{"formula": "NiCuSb2 (nickel copper antimonide)", "sg": "P-3m1", "xc": "rev-vdW-DF2", "unit cell volume [Å³]": 76.66, "number of formula units Z": 1}
{"formula": "ScAg2In4", "sg": "P4/mmm", "xc": "OFR2", "unit cell volume [Å³]": 150.6, "number of atoms in the cell": 7}
{"formula": "BaSrAgBi intermetallic", "sg": "F-43m", "xc": "GAM", "unit cell volume [Å³]": 612.9, "number of atoms in the cell": 16, "volume per atom [Å³]": 38.31}
{"formula": "Cs2RbPb4CuF12", "sg": "C2/m", "xc": "PBE0", "unit cell volume [Å³]": 828.4, "number of formula units Z": 2, "volume per atom [Å³]": 20.71}
{"formula": "KAgF4", "sg": "I4/mcm", "xc": "r2SCAN", "unit cell volume [Å³]": 394.3, "number of atoms in the cell": 24}
{"formula": "Sc3Ni2Cd intermetallic", "sg": "P4/mmm", "xc": "HSEsol", "unit cell volume (6 atoms) [Å³]": 103.5}
{"formula": "TaCoP (tantalum cobalt phosphide)", "sg": "Pnma", "xc": "PBE", "unit cell volume [Å³]": 152.8, "number of formula units Z": 4, "volume per atom [Å³]": 12.73}
{"formula": "ScCu4Ga intermetallic", "sg": "F-43m", "xc": "PET-OMAD-S (machine-learned potential)", "unit cell volume [Å³]": 321.7, "number of atoms in the cell": 24}
{"formula": "Cs3KAg2SbAs", "sg": "Pm", "xc": "optB86b-vdW", "unit cell volume [Å³]": 293.6, "number of formula units Z": 1, "volume per atom [Å³]": 36.70}
{"formula": "Sb2Te2Se", "sg": "Cm", "xc": "rev-vdW-DF2", "unit cell volume (20 atoms) [Å³]": 623.8, "volume per atom [Å³]": 31.19}
{"formula": "CaH(NH2)", "sg": "Pnma", "xc": "r2SCAN", "unit cell volume (Z = 4) [Å³]": 239.6}
{"formula": "Mg2PtAuSb2 (magnesium platinum gold antimonide)", "sg": "P-4m2", "xc": "PBEsol", "unit cell volume [Å³]": 128.5, "number of atoms in the cell": 6}